{"compound": "Ca2LaInTe4", "space_group": "No. 10", "method": "r2SCAN+rVV10", "elastic constant C11 [GPa]": 66.5, "elastic constant C12 [GPa]": 18.9, "elastic constant C13 [GPa]": 32.3, "elastic constant C22 [GPa]": 64.9, "elastic constant C23 [GPa]": 28.8, "elastic constant C33 [GPa]": 59.4}